crystal; symmetry; system; functional; remark; result; observed
orthorhombic PrFeO₃; -; -; r2SCAN+U; "4f levels left out; 4f moments left out"; "gap slope with pressure 0.7 meV/GPa; calculated gap slope with log volume -0.12 eV; calculated least direct gap slope with log volume -0.12 eV; log moment slope with log volume 0.12; hydrostatic bulk modulus 179 GPa"; -
Sr3Cu2Sn4; C2/m; -; r²SCAN; -; bulk modulus 46 GPa; -
RuI₃; P6₃/mcm; I_{Ru}× center, 24-atom cell, I-rich; r2SCAN+D3(BJ); doubtful: the reference from which the result counts may be unsound; formation energy 0.20 eV; -
Ta₅Ga₂As; Fmmm; -; r²SCAN; -; bulk modulus 201 GPa; -
AcNbON₂; P4mm; -; r2SCAN shifted to the HSE06 gap; -; "calculated onset above band gap 0.70 eV; onset of direct absorption at 10 per μm 1.46 eV; direct absorption at 589 nm 10 per μm; efficiency of an ideal solar cell 0.5 μm thick by direct absorption 12.3 %"; -
AgInSnSe₄; I4̄; (1 2 1) facet; r2SCAN+rVV10; may be polar; surface energy 0.59 J/m²; -
Ca₅Bi₂As; Pnma; -; r2SCAN+rVV10; -; electrons outside the atoms per formula unit 0.33; -
Bi2SeS2; Pnma; -; r2SCAN+rVV10; -; formation energy -0.45 eV per atom; -
TiO2(B); C2/m; +1% uniaxial strain along [100], other dimensions held; r²SCAN; -; calculated smallest direct gap 3.352 eV; unstrained TiO2 (anatase, I41/amd): smallest direct gap = 3.5 eV
Ba₂MgIn₃Sn₄; P4̄m2; -; r²SCAN; -; mean interband ε2 from 800 to 2500 nm 21; -
InAuNiSn; C2/m; -; HSE06; doubtful: it includes the strain energy of another functional's geometry; formation energy -0.23 eV per atom; -
ordered MnGa₀.₅Al₀.₅; Pmmm; -; r²SCAN; -; "shear modulus 74.9 GPa; Young's modulus 180 GPa; Poisson ratio 0.20; density 6.13 g/cm³; hydrostatic bulk modulus 100 GPa; universal anisotropy index 0.90"; -